According to PBEsol, BaCdSnO4 [Pmc21] has a G<sub>Hill</sub> of 40.64 GPa, an aggregate Young's modulus Y (VRH) of 104.7 GPa, a highest Gamma-point phonon wavenumber of the calculated cell of 562.2 1/cm, a formation energy referenced to the Pbam phases of Ba<sub>2</sub>SnO<sub>4</sub> and Cd<sub>2</sub>SnO<sub>4</sub> of 19.07 meV atom⁻¹, a Poisson's ratio from the Hill-averaged bulk and shear moduli of 0.288 and a v<sub>L</sub> (polycrystal) of 4.495 km/s.

At the PBEsol level, Mn<sub>2</sub>SiSe<sub>4</sub> [I-42m] shows a G<sub>Hill</sub> of 13.21 GPa, an aggregate Young's modulus Y (VRH) of 34.55 GPa, a largest atomic spin magnetic moment of 3.975 Bohr magnetons, a Poisson's ratio from the Hill-averaged bulk and shear moduli of 0.307 and a v<sub>L</sub> (polycrystal) of 3.240 km/s.

At the HSE06 level, NbO<sub>2</sub> [C2/m] shows a G<sub>Hill</sub> of 62.67 GPa, an aggregate Young's modulus Y (VRH) of 168.9 GPa, an energy per atom referenced to the I41/a structure of 40.90 meV atom⁻¹, a Poisson's ratio from the Hill-averaged bulk and shear moduli of 0.348, a v<sub>L</sub> (polycrystal) of 7.218 km/s and a v<sub>t</sub> (polycrystal) of 3.487 km/s. As measured, NbO2 (tetragonal, I41/a) has a shear modulus of 97.19 GPa (296 K, Hill average from single-crystal constants, ultrasonic pulse), a Poisson's ratio of 0.319 (296 K, Hill average from single-crystal constants, ultrasonic pulse), a longitudinal speed of sound of 7.832 km/s (296 K, Hill average from single-crystal constants, ultrasonic pulse) and a transverse speed of sound of 4.041 km/s (296 K, Hill average from single-crystal constants, ultrasonic pulse).

At the PET-OMAD-S (machine-learned potential) level, Ba<sub>2</sub>CaSe<sub>3</sub> [P-3m1] shows a G<sub>Hill</sub> of 24.56 GPa, an aggregate Young's modulus Y (VRH) of 61.58 GPa, a c<sub>11</sub> of 70.09 GPa, a c<sub>12</sub> of 24.34 GPa, a c<sub>13</sub> of 29.32 GPa and a c<sub>33</sub> of 69.22 GPa.

According to MACE-MPA-0 (machine-learned potential), Mn<sub>3</sub>NiN [P-4m2] (remark: doubtful) has a G<sub>Hill</sub> of 98.43 GPa, an aggregate Young's modulus Y (VRH) of 226.4 GPa, a highest Gamma-point phonon wavenumber of the calculated cell of 701.7 1/cm, a Poisson's ratio from the Hill-averaged bulk and shear moduli of 0.150, a v<sub>L</sub> (polycrystal) of 5.658 km/s and a v<sub>t</sub> (polycrystal) of 3.631 km/s.

At the PET-OMAD-S (machine-learned potential) level, AuGeSiP3 [Cm] shows a G<sub>Hill</sub> of 36.19 GPa, an aggregate Young's modulus Y (VRH) of 96.14 GPa, a Poisson's ratio from the Hill-averaged bulk and shear moduli of 0.328, a v<sub>L</sub> (polycrystal) of 5.068 km/s, a v<sub>t</sub> (polycrystal) of 2.563 km/s and a Debye temperature from elastic constants of 317.2 K.

At the PET-MAD-S 1.6 (machine-learned potential) level, InGa<sub>3</sub>AsSb<sub>3</sub> [Cm] shows a G<sub>Hill</sub> of 24.93 GPa, an aggregate Young's modulus Y (VRH) of 63.09 GPa, a Poisson's ratio from the Hill-averaged bulk and shear moduli of 0.265, a v<sub>L</sub> (polycrystal) of 3.406 km/s, a v<sub>t</sub> (polycrystal) of 1.925 km/s and a Debye temperature from elastic constants of 222.3 K.

According to SOGGA11, ordered AlSb<sub>0.5</sub>P<sub>0.5</sub> [P-4m2] has a G<sub>Hill</sub> of 31.69 GPa, an aggregate Young's modulus Y (VRH) of 82.52 GPa, a formation energy referenced to the F-43m phases of AlP and AlSb of 68.87 meV atom⁻¹, a Poisson's ratio from the Hill-averaged bulk and shear moduli of 0.302, a v<sub>L</sub> (polycrystal) of 5.652 km/s and a v<sub>t</sub> (polycrystal) of 3.010 km/s.

At the r2SCAN level, Rb<sub>2</sub>CaZn<sub>2</sub>SeS<sub>3</sub> [Cm] shows a G<sub>Hill</sub> of 19.20 GPa, an aggregate Young's modulus Y (VRH) of 47.98 GPa, a formation energy referenced to the C2/m phases of Rb<sub>2</sub>CaZn<sub>2</sub>Se<sub>4</sub> and Rb<sub>2</sub>CaZn<sub>2</sub>S<sub>4</sub> of -1.024 meV atom⁻¹, a Poisson's ratio from the Hill-averaged bulk and shear moduli of 0.249, a v<sub>L</sub> (polycrystal) of 3.949 km/s and a v<sub>t</sub> (polycrystal) of 2.281 km/s.

According to MACE-MPA-0 (machine-learned potential), Ga<sub>3</sub>Al<sub>2</sub>P<sub>4</sub>N [R3m] has a G<sub>Hill</sub> of 39.07 GPa, an aggregate Young's modulus Y (VRH) of 102.1 GPa, a c<sub>11</sub> of 144.0 GPa, a c<sub>12</sub> of 67.02 GPa, a c<sub>13</sub> of 51.91 GPa and a c<sub>33</sub> of 164.4 GPa.

According to HSE06, MgTe [Cmc2<sub>1</sub>] has a G<sub>Hill</sub> of 13.20 GPa, an aggregate Young's modulus Y (VRH) of 35.42 GPa, a Poisson's ratio from the Hill-averaged bulk and shear moduli of 0.342, a v<sub>L</sub> (polycrystal) of 3.828 km/s, a v<sub>t</sub> (polycrystal) of 1.877 km/s and a Debye temperature from elastic constants of 194.4 K.

According to rVV10, PbCdBr2I2 [C2/m] has a G<sub>Hill</sub> of 7.77 GPa, an aggregate Young's modulus Y (VRH) of 20.50 GPa and a Poisson's ratio from the Hill-averaged bulk and shear moduli of 0.318.

According to PET-OMAD-S (machine-learned potential), TaTcIrAl [P4<sub>2</sub>/mmc] has a G<sub>Hill</sub> of 126.1 GPa, an aggregate Young's modulus Y (VRH) of 323.4 GPa, a c<sub>11</sub> of 410.1 GPa, a c<sub>12</sub> of 158.6 GPa, a c<sub>13</sub> of 166.5 GPa and a c<sub>33</sub> of 424.9 GPa.

At the SevenNet-l3i5 (machine-learned potential) level, Ta<sub>2</sub>Zn<sub>2</sub>C [R-3m] shows a G<sub>Hill</sub> of 38.56 GPa, an aggregate Young's modulus Y (VRH) of 105.1 GPa, a c<sub>11</sub> of 182.7 GPa, a c<sub>12</sub> of 98.11 GPa, a c<sub>13</sub> of 90.51 GPa and a c<sub>33</sub> of 227.2 GPa.

At the MACE-MPA-0 (machine-learned potential) level, NdSb<sub>2</sub>O<sub>4</sub>Cl [P4/mmm] shows a G<sub>Hill</sub> of 20.13 GPa, an aggregate Young's modulus Y (VRH) of 55.55 GPa, a c<sub>11</sub> of 165.3 GPa, a c<sub>12</sub> of 90.02 GPa, a c<sub>13</sub> of 35.88 GPa and a c<sub>33</sub> of 92.59 GPa.

At the MACE-MPA-0 (machine-learned potential) level, La<sub>3</sub>Te<sub>2</sub>S<sub>2</sub> [C2/m] shows a G<sub>Hill</sub> of 19.40 GPa, an aggregate Young's modulus Y (VRH) of 49.57 GPa, a Poisson's ratio from the Hill-averaged bulk and shear moduli of 0.277, a v<sub>L</sub> (polycrystal) of 3.467 km/s, a v<sub>t</sub> (polycrystal) of 1.925 km/s and a Debye temperature from elastic constants of 198.3 K.

According to PET-OMat-S (machine-learned potential), La<sub>4</sub>Ru<sub>3</sub>Cu [Pmm2] has a G<sub>Hill</sub> of 17.08 GPa, an aggregate Young's modulus Y (VRH) of 47.01 GPa, a Poisson's ratio from the Hill-averaged bulk and shear moduli of 0.376, a v<sub>L</sub> (polycrystal) of 3.279 km/s, a v<sub>t</sub> (polycrystal) of 1.462 km/s and a Debye temperature from elastic constants of 170.4 K.

According to PET-OMat-S (machine-learned potential), Mn3S2Se [P63mc] has a G<sub>Hill</sub> of 18.27 GPa, an aggregate Young's modulus Y (VRH) of 49.25 GPa, a c<sub>11</sub> of 78.13 GPa, a c<sub>12</sub> of 40.05 GPa, a c<sub>13</sub> of 40.48 GPa and a c<sub>33</sub> of 88.04 GPa.

At the LDA level, LaAuO [P4/nmm] shows a G<sub>Hill</sub> of 24.94 GPa, an aggregate Young's modulus Y (VRH) of 68.59 GPa, a c<sub>11</sub> of 137.5 GPa, a c<sub>12</sub> of 66.03 GPa, a c<sub>13</sub> of 70.62 GPa and a c<sub>33</sub> of 134.9 GPa.

At the PBEsol level, LiTaF<sub>6</sub> [C2/m] shows a G<sub>Hill</sub> of 13.04 GPa, an aggregate Young's modulus Y (VRH) of 28.01 GPa, a Poisson's ratio from the Hill-averaged bulk and shear moduli of 0.074, a v<sub>L</sub> (polycrystal) of 2.606 km/s and a v<sub>t</sub> (polycrystal) of 1.768 km/s.

At the SevenNet-0 (machine-learned potential) level, Ga5Al2Sb7 [I-4m2] shows a G<sub>Hill</sub> of 16.52 GPa, an aggregate Young's modulus Y (VRH) of 43.98 GPa, a c<sub>11</sub> of 66.95 GPa, a c<sub>12</sub> of 28.89 GPa, a c<sub>13</sub> of 34.48 GPa and a c<sub>33</sub> of 61.35 GPa.

At the SevenNet-l3i5 (machine-learned potential) level, Co<sub>7</sub>CuN<sub>2</sub> [P4/mmm] shows a G<sub>Hill</sub> of 54.78 GPa, an aggregate Young's modulus Y (VRH) of 150.2 GPa, a c<sub>11</sub> of 245.3 GPa, a c<sub>12</sub> of 138.7 GPa, a c<sub>13</sub> of 173.5 GPa and a c<sub>33</sub> of 327.7 GPa.

At the vdW-DF2 level, BaEuH2Cl2 [Imma] shows a G<sub>Hill</sub> of 19.42 GPa, an aggregate Young's modulus Y (VRH) of 49.50 GPa, a highest Gamma-point phonon wavenumber of the calculated cell of 930.6 1/cm, a largest atomic spin magnetic moment of 6.658 Bohr magnetons, a formation energy referenced to the P4/nmm phases of EuHCl and BaHCl of 17.19 meV atom⁻¹ and a Poisson's ratio from the Hill-averaged bulk and shear moduli of 0.275.

At the MACE-MPA-0 (machine-learned potential) level, Co<sub>3</sub>Ni<sub>5</sub> [I-4m2] (cell parameters taken from Rh<sub>3</sub>Ni<sub>5</sub>) shows a G<sub>Hill</sub> of 76.42 GPa, an aggregate Young's modulus Y (VRH) of 187.0 GPa, a c<sub>11</sub> of 193.0 GPa, a c<sub>12</sub> of 80.56 GPa, a c<sub>13</sub> of 73.88 GPa and a c<sub>33</sub> of 174.9 GPa.